vdW-DF2 predicts that Lu2In2S (R-3m) has a unit-cell volume (hexagonal axes, 15 atoms) of 406.5 Å³.
r2SCAN+rVV10 gives TiSn2As4 (P3m1) a unit-cell volume (Z = 11) of 1679 Å³ and a volume per atom of 21.80 Å³.
r2SCAN+U predicts that RbGdW2O8 (C2/c) has a unit-cell volume of 653.3 Å³ and a number of formula units Z of 4.
GGA-PBEsol predicts that ordered Ga0.625Al0.375As0.125Sb0.875 (Pmm2) has a unit-cell volume (16 atoms) of 446.5 Å³.
PET-OMat-S (machine-learned potential) predicts that YGe3 (Cmcm) has a unit-cell volume of 336.2 Å³ and a number of atoms in the cell of 16.
PET-OMat-S (machine-learned potential) predicts that Fe3Pt (Immm) has a unit-cell volume (8 atoms) of 103.8 Å³.
r²SCAN gives Zr4AuIn3 (P4/mmm) a unit-cell volume of 170.5 Å³ and a number of formula units Z of 1.
MS-PBEl predicts that SrPt3Ga2 (P6/mmm) has a unit-cell volume of 109.3 Å³ and a number of atoms in the cell of 6.
PET-OMat-S (machine-learned potential) gives Sn2Te (Cmcm) a unit-cell volume (12 atoms) of 353.6 Å³.
MACE-MPA-0 (machine-learned potential) predicts that Ta2VPt (P4/mmm) has a unit-cell volume (Z = 1) of 65.21 Å³ and a volume per atom of 16.30 Å³.
PET-MAD-S 1.6 (machine-learned potential) gives Sc3Au2Ga4 (C2/m) a unit-cell volume of 329.0 Å³, a number of atoms in the cell of 18 and a volume per atom of 18.28 Å³.
PET-MAD-S 1.6 (machine-learned potential) predicts that Ru4GeSn3 (R3) has a unit-cell volume (hexagonal axes) of 398.0 Å³ and a number of formula units Z of 3.
r²SCAN gives LaFe2GeC (Cmcm) a unit-cell volume (20 atoms) of 319.2 Å³ and a volume per atom of 15.96 Å³.
r²SCAN predicts that Rb2PaNp3O12 (P1) has a unit-cell volume of 355.9 Å³ and a number of formula units Z of 1.
r2SCAN+rVV10 predicts that cubic Li3Bi (Fm-3m) has a unit-cell volume of 297.3 Å³ and a number of formula units Z of 4.
r²SCAN predicts that CaS (F-43m) has a unit-cell volume of 248.2 Å³, a number of atoms in the cell of 8 and a volume per atom of 31.03 Å³.
HSE gives Cs2GeTe3 (P-1) a unit-cell volume (Z = 2) of 579.6 Å³.
MEAM (force field) gives Fe4Co (I4/mmm) a unit-cell volume of 116.8 Å³ and a number of formula units Z of 2.
PET-OMat-S (machine-learned potential) predicts that ZrTi4VN6 (R3) has a unit-cell volume (hexagonal axes, 36 atoms) of 355.7 Å³ and a volume per atom of 9.880 Å³.
vdW-DF-cx gives zircon-type YAsO4 (I41/amd) a unit-cell volume of 313.7 Å³ and a number of atoms in the cell of 24.
SevenNet-0 (machine-learned potential) predicts that YScAsTe (R3m) has a unit-cell volume (hexagonal axes) of 303.4 Å³, a number of atoms in the cell of 12 and a volume per atom of 25.29 Å³.
PET-MAD-S 1.6 (machine-learned potential) gives rock-salt titanium nitride (Fm-3m) a unit-cell volume (8 atoms) of 76.30 Å³.
r²SCAN gives NiFeO3 (R3) a unit-cell volume (hexagonal axes, Z = 6) of 281.7 Å³.
SevenNet-l3i5 (machine-learned potential) predicts that HfOs4Pt (F-43m) has a unit-cell volume of 393.5 Å³ and a number of atoms in the cell of 24.